At the r²SCAN+U level, Ba2CoMoO6 in Fm-3m shows a magnetic moment of 0.00 μB/formula unit.